We ran DFT-LDA on Al₂TeSe [R3m] and found that its unit-cell volume (hexagonal axes) is 324.7 Å³ and its number of atoms in the cell is 12.